DFT results

Within vdW-DF-cx, dipotassium tungstate (space group C2/m, No. 12) is found to have a formation energy from the elements of -2.27 eV/atom. Experimentally, it has a formation enthalpy of -1580 kJ/mol (monoclinic).
CaFe4(PO4)4 (space group P-1, No. 2) was studied in r2SCAN+U, where its conduction-band density-of-states effective mass equals 17 m_0, its effective density of states for electrons at T = 300 K equals 1.7e+21 cm^-3, its E(next same-spin CB) − E(lowest CB) equals 0.00 eV, its density of states effective mass of holes equals 17 m_0, its effective density of states in the valence band at 300 K equals 1.8e+21 cm^-3 and its valence-band separation Ev1 − Ev2 within the VBM spin channel equals 0.03 eV.
a TbMgCo4(110) slab (space group F-43m, No. 216) (terminated by half a plane of Co over TbMgCo2) was studied in r²SCAN (remark: 4f moments left out), where its μ_loc (topmost Co atoms) equals 1.99 μ_B.
Within r2SCAN+U, AgCrF4 (space group P21/c) is found to have a total magnetic moment per atom of 0.50 μ_B/atom.